1. BaNpO4(OH)·H2O [P-1], electrons: r2SCAN+SOC (remark: The undoped crystal's own electrons and holes change the coefficient by 10 μV/K or more up to 10¹⁹ per cm³ at 900 K, and the second set's often at heavier doping and lower temperature too. Those values, of which some even have their sign reversed, hang on the gap, and on giving electrons and holes the same relaxation time. r2SCAN usually makes a gap too narrow. HSE06 gives these bands a gap of 3.18 eV; The electrons are so heavy that they may hop rather than move in bands, which the calculation assumes) Seebeck coefficient at 600 K and a carrier concentration of 1e+18 cm⁻³ -803 μV/K, Seebeck coefficient at 600 K and a carrier concentration of 1e+19 cm⁻³ -606 μV/K, Seebeck coefficient at 600 K and a carrier concentration of 1e+20 cm⁻³ -408 μV/K, Seebeck coefficient at 600 K and a carrier concentration of 1e+21 cm⁻³ -206 μV/K
2. Ba6TeSe2S3 [C2/m], electrons: r2SCAN+SOC Seebeck coefficient at 600 K and a carrier concentration of 1e+18 cm⁻³ -590 μV/K, Seebeck coefficient at 600 K and a carrier concentration of 1e+19 cm⁻³ -392 μV/K, Seebeck coefficient at 600 K and a carrier concentration of 1e+20 cm⁻³ -202 μV/K, Seebeck coefficient at 600 K and a carrier concentration of 1e+21 cm⁻³ -61 μV/K
3. KCdSb [P4/nmm], conduction-band electrons: r2SCAN+SOC (remark: The undoped crystal's own electrons and holes change the coefficient by 10 μV/K or more up to 10¹⁹ per cm³ at 300 K, up to 10²⁰ at 600 K and up to 10²⁰ at 900 K, and the second set's often at heavier doping and lower temperature too. Those values hang on the gap, and on giving electrons and holes the same relaxation time. r2SCAN usually makes a gap too narrow. HSE06 gives these bands a gap of 0.14 eV) Seebeck coefficient at 600 K and a carrier concentration of 1e+18 cm⁻³ -39 μV/K, Seebeck coefficient at 600 K and a carrier concentration of 1e+19 cm⁻³ -45 μV/K, Seebeck coefficient at 600 K and a carrier concentration of 1e+20 cm⁻³ -67 μV/K
4. rhombohedral ErOF, conduction-band electrons: r2SCAN+SOC Seebeck coefficient at 600 K and a carrier concentration of 1e+18 cm⁻³ -725 μV/K, Seebeck coefficient at 600 K and a carrier concentration of 1e+19 cm⁻³ -526 μV/K, Seebeck coefficient at 600 K and a carrier concentration of 1e+20 cm⁻³ -328 μV/K, Seebeck coefficient at 600 K and a carrier concentration of 1e+21 cm⁻³ -133 μV/K